orthorhombic TcCs5O4F2 (Amm2) by r2SCAN+rVV10 => electric field gradient V_zz at Tc -3.28 ×10²¹ V/m², Tc quadrupolar asymmetry parameter η_Q 0.25, absolute value of the nuclear quadrupole coupling constant of technetium 10.2 MHz, maximum technetium nuclear quadrupole resonance (NQR) frequency 1.70 MHz, electric field gradient V_zz at F 0.99 ×10²¹ V/m², F quadrupolar asymmetry parameter η_Q 0.43
monoclinic InCd2CuS4 (Cm) by SCAN => V/N 23.1 Å³ per atom
tetragonal Ga4CrGe (I4/mcm) by r2SCAN meta-GGA => V/N 17.4 Å³ per atom
rhombohedral TiMgN2 (R-3m), mobile electrons by HSE06 with spin–orbit coupling => Seebeck coefficient α for a doping density of 1e+18/cm³ at 600 K -608 μV/K, Seebeck coefficient α for a doping density of 1e+19/cm³ at 600 K -411 μV/K, Seebeck coefficient α for a doping density of 1e+20/cm³ at 600 K -220 μV/K, Seebeck coefficient α for a doping density of 1e+21/cm³ at 600 K -75 μV/K
monoclinic Tl2Rb2Te3 (C2/m) by r2SCAN+rVV10 => V/N 43.1 Å³ per atom
orthorhombic CdPtPd2 (Cmmm) by r2SCAN meta-GGA => g(E_F) 0.62 per eV per atom
cubic MgSc3S (Pm-3m) by r2SCAN meta-GGA => unscreened free-electron (Drude) plasma energy 2.57 eV, lowest bulk plasmon energy 8.05 eV, opaque-surface solar absorptance α_sol 50 %, visible light transmittance of a 10 nm film 30 %, average imaginary part of the interband relative permittivity (800–2500 nm) 22
monoclinic ZrHf2C2 (C2/m) by phonons alone in r2SCAN, at 300 K => r2SCAN electron mean free path at room temperature 9.1 nm
tetragonal In2Cu2PdNiTi2 (P-4m2) by r2SCAN meta-GGA => Ti 3d contribution to N(E_F) in states per eV per Ti atom 1.07, Ni 3d contribution to N(E_F) in states per eV per Ni atom 0.40, Pd 4d contribution to N(E_F) in states per eV per Pd atom 0.15, Cu 3d contribution to N(E_F) in states per eV per Cu atom 0.14, In 5s contribution to N(E_F) in states per eV per In atom 0.012, In 5p contribution to N(E_F) in states per eV per In atom 0.21
orthorhombic ReWTeSe3 (Pmn2_1) by r2SCAN+rVV10 => mean density of states in a window of roughly ±0.4 eV centred on E_F 0.386 states/eV per atom, highest Γ-point phonon frequency of the simulation cell 272.4 cm-1
Sr2Ca2Bi2S (I4/mmm), -4.5% uniaxial strain along [001] by HSE06 hybrid DFT => softest optical mode frequency at q = 0 (negative if unstable) 35.85 cm-1
tetragonal GaCuPdNi (I-4m2) by r2SCAN meta-GGA => Ga 4s orbital occupancy per atom 1.2, barycentre of the filled part of the Ga 4s band referenced to the Fermi energy -7.34 eV, Ga 4p orbital occupancy per atom 2.5, barycentre of the filled part of the Ga 4p band referenced to the Fermi energy -4.07 eV